Cu$_{2}$HgSiTe$_{2}$Se$_{2}$ [C2, no. 5] by r2SCAN+rVV10 -> rms vibrational amplitude of Cu in the a direction at 298 K 0.141 Å, rms displacement u$_{rms}$ of Cu along [010] at T = 298 K 0.135 Å, rms displacement of Cu along c at 298 K 0.133 Å, rms vibrational amplitude of Hg in the a direction at 298 K 0.149 Å, rms displacement u$_{rms}$ of Hg along [010] at T = 298 K 0.149 Å, rms displacement of Hg along c at 298 K 0.155 Å
ScZr$_{3}$Sb$_{2}$ [I4mm, no. 107] by r2SCAN -> rms displacement of Sc along c at 298 K 0.078 Å, 298 K rms displacement ⟨u_⊥c²⟩^(1/2) of scandium atoms 0.093 Å, rms displacement of Zr along c at 298 K 0.071 Å, 298 K rms displacement ⟨u_⊥c²⟩^(1/2) of zirconium atoms 0.099 Å, rms displacement of Sb along c at 298 K 0.069 Å, 298 K rms displacement ⟨u_⊥c²⟩^(1/2) of antimony atoms 0.082 Å
CdZnSn$_{2}$As$_{4}$ [I$\bar{4}$, no. 82] by r2SCAN+rVV10 -> rms displacement of As along c at 298 K 0.103 Å, 298 K rms displacement ⟨u_⊥c²⟩^(1/2) of arsenic atoms 0.102 Å
AgGa5Se4S4 [P-42m] by r2SCAN -> rms displacement of Ag along c at 298 K 0.131 Å, 298 K rms displacement ⟨u_⊥c²⟩^(1/2) of silver atoms 0.170 Å, rms displacement of Ga along c at 298 K 0.109 Å, 298 K rms displacement ⟨u_⊥c²⟩^(1/2) of gallium atoms 0.100 Å, rms displacement of Se along c at 298 K 0.108 Å, 298 K rms displacement ⟨u_⊥c²⟩^(1/2) of selenium atoms 0.113 Å
NiCoFeO$_{4}$ [Imma, no. 74] by r2SCAN+U -> rms vibrational amplitude of Ni in the a direction at 298 K 0.061 Å, rms displacement u$_{rms}$ of Ni along [010] at T = 298 K 0.060 Å, rms displacement of Ni along c at 298 K 0.061 Å, rms vibrational amplitude of Co in the a direction at 298 K 0.051 Å, rms displacement u$_{rms}$ of Co along [010] at T = 298 K 0.054 Å, rms displacement of Co along c at 298 K 0.053 Å
ordered Hg$_{0.25}$Zn$_{0.75}$S [Pmn2$_{1}$, no. 31] by r2SCAN -> rms vibrational amplitude of S in the a direction at 298 K 0.098 Å, rms displacement u$_{rms}$ of S along [010] at T = 298 K 0.099 Å, rms displacement of S along c at 298 K 0.097 Å
Rb2SnSbH [P21/m] by r2SCAN+rVV10 -> rms vibrational amplitude of Sb in the a direction at 298 K 0.153 Å, rms displacement u$_{rms}$ of Sb along [010] at T = 298 K 0.138 Å, rms displacement of Sb along c at 298 K 0.171 Å, rms vibrational amplitude of H in the a direction at 298 K 0.207 Å, rms displacement u$_{rms}$ of H along [010] at T = 298 K 0.209 Å, rms displacement of H along c at 298 K 0.279 Å
GdOs$_{2}$CP [Cmcm, no. 63] by r2SCAN -> rms vibrational amplitude of Gd in the a direction at 298 K 0.066 Å, rms displacement u$_{rms}$ of Gd along [010] at T = 298 K 0.067 Å, rms displacement of Gd along c at 298 K 0.066 Å, rms vibrational amplitude of Os in the a direction at 298 K 0.071 Å, rms displacement u$_{rms}$ of Os along [010] at T = 298 K 0.056 Å, rms displacement of Os along c at 298 K 0.072 Å
Zn$_{3}$InGaO$_{6}$ [R3m, no. 160] by r2SCAN -> rms displacement of Zn along c at 298 K 0.078 Å, 298 K rms displacement ⟨u_⊥c²⟩^(1/2) of zinc atoms 0.083 Å, rms displacement of In along c at 298 K 0.080 Å, 298 K rms displacement ⟨u_⊥c²⟩^(1/2) of indium atoms 0.061 Å, rms displacement of Ga along c at 298 K 0.070 Å, 298 K rms displacement ⟨u_⊥c²⟩^(1/2) of gallium atoms 0.064 Å
La$_{3}$B$_{2}$N$_{4}$ [Immm, no. 71] by r2SCAN -> rms vibrational amplitude of N in the a direction at 298 K 0.087 Å, rms displacement u$_{rms}$ of N along [010] at T = 298 K 0.075 Å, rms displacement of N along c at 298 K 0.069 Å
ZnSe$_{2}$O$_{5}$ [Pbcn, no. 60] by r2SCAN -> rms vibrational amplitude of Zn in the a direction at 298 K 0.101 Å, rms displacement u$_{rms}$ of Zn along [010] at T = 298 K 0.094 Å, rms displacement of Zn along c at 298 K 0.090 Å, rms vibrational amplitude of Se in the a direction at 298 K 0.081 Å, rms displacement u$_{rms}$ of Se along [010] at T = 298 K 0.085 Å, rms displacement of Se along c at 298 K 0.095 Å
SnBrCl [Pnma, no. 62] by r2SCAN+rVV10 -> rms vibrational amplitude of Cl in the a direction at 298 K 0.134 Å, rms displacement u$_{rms}$ of Cl along [010] at T = 298 K 0.161 Å, rms displacement of Cl along c at 298 K 0.142 Å
Li$_{3}$SrMnN$_{3}$ [R$\bar{3}$, no. 148] by r2SCAN -> rms displacement of Li along c at 298 K 0.098 Å, 298 K rms displacement ⟨u_⊥c²⟩^(1/2) of lithium atoms 0.106 Å, rms displacement of Sr along c at 298 K 0.083 Å, 298 K rms displacement ⟨u_⊥c²⟩^(1/2) of strontium atoms 0.080 Å, rms displacement of Mn along c at 298 K 0.067 Å, 298 K rms displacement ⟨u_⊥c²⟩^(1/2) of manganese atoms 0.060 Å
LiSr$_{3}$TaO$_{6}$ [R$\bar{3}$c, no. 167] by r2SCAN -> rms displacement of Li along c at 298 K 0.139 Å, 298 K rms displacement ⟨u_⊥c²⟩^(1/2) of lithium atoms 0.267 Å, rms displacement of Sr along c at 298 K 0.080 Å, 298 K rms displacement ⟨u_⊥c²⟩^(1/2) of strontium atoms 0.081 Å, rms displacement of Ta along c at 298 K 0.068 Å, 298 K rms displacement ⟨u_⊥c²⟩^(1/2) of tantalum atoms 0.065 Å
liebenbergite (Ni$_{2}$SiO$_{4}$) by r2SCAN+U -> rms vibrational amplitude of O in the a direction at 298 K 0.073 Å, rms displacement u$_{rms}$ of O along [010] at T = 298 K 0.072 Å, rms displacement of O along c at 298 K 0.067 Å
KPuO$_{2}$(CO$_{3}$) [P6$_{3}$/mmc, no. 194] by r2SCAN -> rms displacement of O along c at 298 K 0.142 Å, 298 K rms displacement ⟨u_⊥c²⟩^(1/2) of oxygen atoms 0.104 Å
β-Ca$_{2}$SiO$_{4}$ by r2SCAN -> rms vibrational amplitude of O in the a direction at 298 K 0.091 Å, rms displacement u$_{rms}$ of O along [010] at T = 298 K 0.089 Å, rms displacement of O along c at 298 K 0.096 Å
BaSr$_{2}$GaO$_{4}$F [I4/mcm, no. 140] by r2SCAN -> rms displacement of Ba along c at 298 K 0.080 Å, 298 K rms displacement ⟨u_⊥c²⟩^(1/2) of barium atoms 0.088 Å, rms displacement of Sr along c at 298 K 0.077 Å, 298 K rms displacement ⟨u_⊥c²⟩^(1/2) of strontium atoms 0.073 Å, rms displacement of Ga along c at 298 K 0.058 Å, 298 K rms displacement ⟨u_⊥c²⟩^(1/2) of gallium atoms 0.071 Å
Ti2MnZnO6 [No. 146] by r2SCAN+U -> rms displacement of O along c at 298 K 0.081 Å, 298 K rms displacement ⟨u_⊥c²⟩^(1/2) of oxygen atoms 0.074 Å
CrWO$_{3}$ [P2$_{1}$/c, no. 14] by r2SCAN+U -> rms vibrational amplitude of O in the a direction at 298 K 0.073 Å, rms displacement u$_{rms}$ of O along [010] at T = 298 K 0.071 Å, rms displacement of O along c at 298 K 0.082 Å
perovskite NaFeF$_{3}$ by r2SCAN+U -> rms vibrational amplitude of Na in the a direction at 298 K 0.119 Å, rms displacement u$_{rms}$ of Na along [010] at T = 298 K 0.152 Å, rms displacement of Na along c at 298 K 0.129 Å, rms vibrational amplitude of Fe in the a direction at 298 K 0.085 Å, rms displacement u$_{rms}$ of Fe along [010] at T = 298 K 0.092 Å, rms displacement of Fe along c at 298 K 0.090 Å
Ba$_{2}$ZnSbP [P2$_{1}$/m, no. 11] by r2SCAN+rVV10 -> rms vibrational amplitude of Sb in the a direction at 298 K 0.118 Å, rms displacement u$_{rms}$ of Sb along [010] at T = 298 K 0.097 Å, rms displacement of Sb along c at 298 K 0.125 Å, rms vibrational amplitude of P in the a direction at 298 K 0.114 Å, rms displacement u$_{rms}$ of P along [010] at T = 298 K 0.105 Å, rms displacement of P along c at 298 K 0.119 Å